Bi₂InTe₃ in P3̄m1 by r2SCAN+rVV10 -> volume of the conventional unit cell (Z = 12) 2543 Å³, volume per atom 35.32 Å³
LaNiPtSi in R3m by DFT (LDA) -> unit cell volume (hexagonal axes, Z = 3) 217.4 Å³